MgCd5Te6 (space group R3), neutral Te interstitial, 24-atom cell, from the pure elements | r2SCAN+D3(BJ) | E_form: 1.57 eV